Calculated properties

Calculations on YCoRuB₂ (I4̄m2) with r²SCAN yield an energy above the ground-state hull of 36 meV/atom, an atomisation energy per atom of 6.04 eV per atom, a DOS at EF of 0.20 per eV per atom, a bare Sommerfeld coefficient of 2.35 mJ/(mol K²) and a volumetric mass density of 6.84 g/cm³.

Calculations on Zr₂Co₄P₃ (P6̄2m) with r²SCAN yield an energy above the ground-state hull of 0.0 meV/atom, an atomisation energy per atom of 5.48 eV per atom, a DOS at EF of 0.37 per eV per atom, a bare Sommerfeld coefficient of 7.83 mJ/(mol K²) and a volumetric mass density of 7.43 g/cm³.

With r²SCAN, we obtain for Hf₄O (Cmce) an energy above the ground-state hull of 8 meV/atom, an atomisation energy per atom of 6.83 eV per atom, a DOS at EF of 0.43 per eV per atom, a bare Sommerfeld coefficient of 5.10 mJ/(mol K²), a volumetric mass density of 13.29 g/cm³ and a DFT+SOC formation energy of -1.176 eV per atom.

Calculations on Hf2FeIr9 (P4/mmm) with r²SCAN yield an energy above the ground-state hull of 22 meV/atom, an atomisation energy per atom of 7.37 eV per atom, a DOS at EF of 0.68 per eV per atom, a bare Sommerfeld coefficient of 19.2 mJ/(mol K²), a volumetric mass density of 19.99 g/cm³ and a DFT+SOC formation energy of -0.579 eV per atom.

With r²SCAN, we obtain for Cu4Zn5 (I4/mmm) an energy above the ground-state hull of 48 meV/atom, an atomisation energy per atom of 2.62 eV per atom, a DOS at EF of 0.24 per eV per atom, a bare Sommerfeld coefficient of 5.13 mJ/(mol K²) and a volumetric mass density of 8.49 g/cm³.

With r²SCAN, we obtain for MnPt2Cu3 (Fddd) an energy above the ground-state hull of 72 meV/atom, an atomisation energy per atom of 4.67 eV per atom, a DOS at EF of 0.33 per eV per atom, a bare Sommerfeld coefficient of 4.62 mJ/(mol K²), a volumetric mass density of 13.2 g/cm³ and a DFT+SOC formation energy of -0.273 eV per atom.

Calculations on HfTiZn (I4mm) with r²SCAN yield an energy above the ground-state hull of 15 meV/atom, an atomisation energy per atom of 4.35 eV per atom, a DOS at EF of 0.82 per eV per atom, a bare Sommerfeld coefficient of 5.82 mJ/(mol K²), a volumetric mass density of 9.07 g/cm³ and a DFT+SOC formation energy of -0.179 eV per atom.

Calculations on CaMnFeGe2 (I-4m2) with r²SCAN yield an energy above the ground-state hull of 54 meV/atom, an atomisation energy per atom of 3.93 eV per atom, a DOS at EF of 0.24 per eV per atom, a bare Sommerfeld coefficient of 2.85 mJ/(mol K²) and a volumetric mass density of 5.47 g/cm³.

Calculations on MgCo₆Ge₆ (P6/mmm) with r²SCAN yield an energy above the ground-state hull of 50 meV/atom, an atomisation energy per atom of 4.18 eV per atom, a DOS at EF of 0.33 per eV per atom, a bare Sommerfeld coefficient of 10.1 mJ/(mol K²) and a volumetric mass density of 8.13 g/cm³.

With r²SCAN, we obtain for LuRuB₄ (Pbam) an energy above the ground-state hull of 0.0 meV/atom, an atomisation energy per atom of 6.59 eV per atom, a DOS at EF of 0.14 per eV per atom, a bare Sommerfeld coefficient of 1.98 mJ/(mol K²) and a volumetric mass density of 9.02 g/cm³.

Calculations on La4RuGe3 (Pmm2) with r²SCAN yield an energy above the ground-state hull of 109 meV/atom, an atomisation energy per atom of 4.97 eV per atom, a DOS at EF of 0.49 per eV per atom, a bare Sommerfeld coefficient of 9.28 mJ/(mol K²) and a volumetric mass density of 6.95 g/cm³.

With r²SCAN, we obtain for CePdGeH (P4/nmm) an energy above the ground-state hull of 8 meV/atom, an atomisation energy per atom of 4.38 eV per atom, a DOS at EF of 0.61 per eV per atom, a bare Sommerfeld coefficient of 5.72 mJ/(mol K²) and a volumetric mass density of 7.95 g/cm³.

With r²SCAN, we obtain for AgZrTiS₄ (Imm2) an energy above the ground-state hull of 30 meV/atom, an atomisation energy per atom of 4.96 eV per atom, a DOS at EF of 0.31 per eV per atom, a bare Sommerfeld coefficient of 5.18 mJ/(mol K²) and a volumetric mass density of 4.27 g/cm³.

Calculations on MoPd₂Au (R3̄m) with r²SCAN yield an energy above the ground-state hull of 58 meV/atom, an atomisation energy per atom of 4.34 eV per atom, a DOS at EF of 1.00 per eV per atom, a bare Sommerfeld coefficient of 9.40 mJ/(mol K²), a volumetric mass density of 13.41 g/cm³ and a DFT+SOC formation energy of -0.029 eV per atom.

With r²SCAN, we obtain for Sr₆In₅Al (Cmmm) an energy above the ground-state hull of 50 meV/atom, an atomisation energy per atom of 2.66 eV per atom, a DOS at EF of 0.51 per eV per atom, a bare Sommerfeld coefficient of 14.4 mJ/(mol K²) and a volumetric mass density of 4.73 g/cm³.

With r²SCAN, we obtain for TaNi₃Al₂ (P4/mmm) an energy above the ground-state hull of 37 meV/atom, an atomisation energy per atom of 5.36 eV per atom, a DOS at EF of 0.64 per eV per atom, a bare Sommerfeld coefficient of 9.06 mJ/(mol K²), a volumetric mass density of 9.12 g/cm³ and a DFT+SOC formation energy of -0.513 eV per atom.

With r²SCAN, we obtain for Y₂ZrGe₂ (P4/mbm) an energy above the ground-state hull of 99 meV/atom, an atomisation energy per atom of 5.19 eV per atom, a DOS at EF of 0.62 per eV per atom, a bare Sommerfeld coefficient of 7.30 mJ/(mol K²) and a volumetric mass density of 5.99 g/cm³.

With r²SCAN, we obtain for SmRh₂Ge₂ (I4/mmm) an energy above the ground-state hull of 0.0 meV/atom, a DOS at EF of 0.52 per eV per atom, a bare Sommerfeld coefficient of 6.10 mJ/(mol K²) and a volumetric mass density of 9.38 g/cm³.

With r²SCAN, we obtain for YAuP₂ (P4/nmm) an energy above the ground-state hull of 242 meV/atom, an atomisation energy per atom of 4.35 eV per atom, a DOS at EF of 0.21 per eV per atom, a bare Sommerfeld coefficient of 2.00 mJ/(mol K²), a volumetric mass density of 7.66 g/cm³ and a DFT+SOC formation energy of -0.777 eV per atom.

With r²SCAN, we obtain for Au3GaBi2 (Imm2) an energy above the ground-state hull of 68 meV/atom, an atomisation energy per atom of 2.96 eV per atom, a DOS at EF of 0.38 per eV per atom, a bare Sommerfeld coefficient of 5.46 mJ/(mol K²), a volumetric mass density of 13.36 g/cm³ and a DFT+SOC formation energy of 0.015 eV per atom.

Calculations on Ta₄NbSn₂ (R3̄m) with r²SCAN yield an energy above the ground-state hull of 87 meV/atom, an atomisation energy per atom of 6.42 eV per atom, a DOS at EF of 0.65 per eV per atom, a bare Sommerfeld coefficient of 10.64 mJ/(mol K²), a volumetric mass density of 13.28 g/cm³ and a DFT+SOC formation energy of -0.033 eV per atom.

Calculations on Ca₂Rh₃IrAs₄ (P4̄m2) with r²SCAN yield an energy above the ground-state hull of 62 meV/atom, an atomisation energy per atom of 4.70 eV per atom, a DOS at EF of 0.43 per eV per atom, a bare Sommerfeld coefficient of 10.0 mJ/(mol K²), a volumetric mass density of 8.19 g/cm³ and a DFT+SOC formation energy of -0.786 eV per atom.

Calculations on Y₆Ni₂Te (Immm) with r²SCAN yield an energy above the ground-state hull of 99 meV/atom, an atomisation energy per atom of 4.47 eV per atom, a DOS at EF of 0.78 per eV per atom, a bare Sommerfeld coefficient of 16.65 mJ/(mol K²), a volumetric mass density of 5.48 g/cm³ and a DFT+SOC formation energy of -0.439 eV per atom.

With r²SCAN, we obtain for Ba₂RhIrZn₆ (R3̄m) an energy above the ground-state hull of 0.0 meV/atom, an atomisation energy per atom of 2.95 eV per atom, a DOS at EF of 0.47 per eV per atom, a bare Sommerfeld coefficient of 11.1 mJ/(mol K²), a volumetric mass density of 7.18 g/cm³ and a DFT+SOC formation energy of -0.402 eV per atom.